Simulation summary

TlAg2RuCl8 in P2/m by r²SCAN+rVV10 shifted to the HSE06 gap => calculated absorption onset relative to the band gap 0.71 eV, direct absorption edge (α = 10 μm⁻¹) 2.20 eV, α_direct at λ = 589 nm 4.7 per μm, maximum theoretical PV efficiency for a 0.5-micrometer-thick absorber (direct absorption only) 19.3 %
Al2GaIr2PdZr3 in Amm2, orthorhombic by GGA-PBEsol => calculated bandgap 0.00 eV